Simulation summary

Ba5Pd2Au [I4/mcm, No. 140] was studied in r²SCAN, where its principal component of the electric field gradient at the palladium site equals -7.20 ×10²¹ V/m², its palladium electric field gradient (EFG) asymmetry parameter equals 0.32, its Pd quadrupolar coupling magnitude equals 115 MHz and its highest NQR transition frequency for Pd equals 33.8 MHz.
Pd4SnSb3 [Imm2, No. 44] was studied in r²SCAN, where its L* value equals 86, its a* equals -1, its colour coordinate b* equals 12 and its CIELAB chroma C* equals 12.
Within PBEsol, neutral antisite nickel on the ruthenium sublattice in Sc2Ru3Ni [R-3m, No. 166] (pure-element reservoirs, 24-atom supercell) is found to have an E_form of -0.21 eV.
Within r²SCAN, the (001) surface of Hf3N4 [C2/m] (ending in N over Hf) is found to have an out-of-plane displacement of outer nitrogen atoms (positive away from the slab centre) of -0.04 Å.
Within r²SCAN, V8Cr4Ni3Si [Cmmm] is found to have a G of 114 GPa and a modulus of elasticity in tension of 283 GPa.
A sheet of PbAt2 (two layers, turned 180°, At over At) was studied in rev-vdW-DF2, where its E_vac − E_CBM equals 4.06 eV.
ordered Hf0.5Ti0.5PdCuAl [P-4m2, No. 115] was studied in PBEsol, where its room-temperature resistivity equals 45.2 μΩ·cm.
VWMo2 [Fm-3m] was studied in r²SCAN, where its energy below which phonons contribute half of the electrical resistivity at 77 K equals 23 meV.
ordered Mg0.5Cd0.5BeS2 [Pc, No. 7] was studied in r²SCAN, where its crystal density equals 3.15 g/cm3, its E_compound − E_competing phases equals 42 meV per atom and its crystal binding energy relative to isolated atoms equals 3.96 eV atom⁻¹.
Within r2SCAN+rVV10, Sc2CdGeO5 [P3m1, No. 156] (at the lattice parameters of Sc2ZnGeO5) is found to have a strong-absorption onset (α = 10 μm⁻¹) of 2.586 eV, a reflectance (589 nm) of 21.34 %, an index of refraction n for 589 nm light of 2.717, an extinction coefficient κ (λ = 589 nm) of 0.000, an index of refraction n for 193 nm light of 2.122 and an extinction coefficient κ (λ = 193 nm) of 1.324.
Within r2SCANh, TiV2O7 [Pa-3, No. 205] is found to have a magnetization M of 0.00 μ_B/atom.
Within r²SCAN, Hf2Ru3Si4 [C2/c, No. 15] is found to have a Hf 5d PDOS at EF (states/eV/Hf atom) of 0.50, a Ru 4d PDOS at EF (states/eV/Ru atom) of 0.49 and a Si 3p PDOS at EF (states/eV/Si atom) of 0.11.
Within HSEsol, ordered Rb0.5Na0.5AlTe2 [P4/mcc, No. 124] is found to have an average volume per atom of 30.5 Å^3/atom.
Sr8Al [I4/mmm, No. 139] was studied in r²SCAN, where its ρλ along the worst axis equals 35.6 ×10⁻¹⁶ Ω m².
Holes in the valence band of CaSn(AsO4)2 [C2/m, No. 12] was studied in r2SCAN with spin–orbit coupling, where its Seebeck coefficient (1e+18 cm⁻³ doping, 300 K) equals 696 uV/K, its Seebeck coefficient (1e+19 cm⁻³ doping, 300 K) equals 498 uV/K, its Seebeck coefficient (1e+20 cm⁻³ doping, 300 K) equals 302 uV/K and its Seebeck coefficient (1e+21 cm⁻³ doping, 300 K) equals 118 uV/K.
Within r2SCAN with spin–orbit coupling, Ti4MnPd15 [P4/mmm, No. 123] is found to have a magnetocrystalline anisotropy energy per unit volume of -0.12 MJ/m³ and a μ₀M_spin of 0.18 T.
P6/mmm TaB2(10-12) on Pmn21 Cu2ZnSiS4(110), fit 2 was studied in r2SCAN+rVV10, where its closest atomic contact across the interface equals 2.04 Å and its interface dipole equals 0.118 eV.
Within r²SCAN, SrCaNF [R3m, No. 160] is found to have an energy separation between the two highest valence bands of 0.00 eV.
Holes in the valence band of La4N2Se2S [C2/m, No. 12] was studied in HSE06 with spin–orbit coupling, where its Seebeck coefficient (1e+18 cm⁻³ doping, 900 K) equals 640 uV/K, its Seebeck coefficient (1e+19 cm⁻³ doping, 900 K) equals 443 uV/K, its Seebeck coefficient (1e+20 cm⁻³ doping, 900 K) equals 253 uV/K and its Seebeck coefficient (1e+21 cm⁻³ doping, 900 K) equals 110 uV/K.
Within HSE06, C9H7NaO7 [P-1, No. 2] is found to have a theoretical band-gap energy of 4.29 eV.
YFeRuB2 [I-4m2, No. 119] was studied in r²SCAN, where its density of states at the Fermi energy equals 0.48 per eV per atom.
thiospinel MnSc2S4 was studied in r²SCAN, where its conduction-band effective mass equals 0.81 mₑ.
Within HSE06 with spin–orbit coupling, holes in the valence band of niobium diphosphide [C2/m, No. 12] is found to have a maximum PF/τ at 300 K of 8.8 ×10¹⁰ W/(m K² s), a maximum PF/τ at 600 K of 25 ×10¹⁰ W/(m K² s) and a maximum PF/τ at 900 K of 38 ×10¹⁰ W/(m K² s).
V5Pb [Cmmm] was studied in r²SCAN, where its lowest optical-branch frequency at the BZ center (negative for an imaginary mode) equals 115.6 cm⁻¹.
Within PBEsol, Cr3C2 [Pnma] (at 4.5 GPa) is found to have a density of states within about 0.4 eV of the Fermi energy of 0.671 states/eV per atom.
A native oxygen interstitial in tetragonal lanthanum oxyfluoride [P4/nmm, No. 129] was studied in HSE06 (remark: further charges may be stable), where its ε(2+/0) − Ev equals 1.03 eV and its Ec − ε(2+/0) equals 5.33 eV.
Within r²SCAN, the (10-11) Ni3Sn surface [P63/mmc, No. 194] (terminated by 2 Ni over NiSn) is found to have a surface formation energy of 1.86 J m⁻².
Na3SbO3 [I-43m, No. 217] was studied in r²SCAN, where its principal component of the electric field gradient at the sodium site equals 1.44 ×10²¹ V/m², its sodium electric field gradient (EFG) asymmetry parameter equals 0.35, its Na quadrupolar coupling magnitude equals 3.62 MHz, its highest NQR transition frequency for Na equals 1.85 MHz, its principal component of the electric field gradient at the antimony site equals -28.2 ×10²¹ V/m² and its antimony electric field gradient (EFG) asymmetry parameter equals 0.00.
Within HSE06, LuRuO4 [P21/c, No. 14] is found to have a theoretical band-gap energy of 2.16 eV.
Within r2SCAN+U, Cs2ScV3F12 [R-3m] is found to have an on-site magnetic moment m_V of 2.03 μB.
RbBi3O4Br2 [Amm2] was studied in r2SCAN shifted to the HSE06 gap with spin–orbit coupling, where its direct absorption onset at α = 1 μm⁻¹ equals 3.20 eV, its theoretical E_onset − Eg equals 0.33 eV, its direct absorption onset at α = 10 μm⁻¹ equals 3.49 eV, its linear absorption coefficient (direct transitions, 589 nm) equals 0.00 per μm and its theoretical maximum power conversion efficiency of a 0.5 μm thick solar cell from direct absorption equals 2.4 %.
A carbon–titanium defect pair (C_N–Ti_Al) in 2H-aluminum nitride was studied in HSE06, where its pair binding energy for C_N (q = 0) + Ti_Al (q = +1) -> (C_N–Ti_Al) (q = +1) (energy cost of separating the pair) equals 0.22 eV, its pair binding energy for C_N (q = -1) + Ti_Al (q = +1) -> (C_N–Ti_Al) (q = 0) (energy cost of separating the pair) equals 1.22 eV and its pair binding energy for C_N (q = -1) + Ti_Al (q = 0) -> (C_N–Ti_Al) (q = -1) (energy cost of separating the pair) equals 0.08 eV.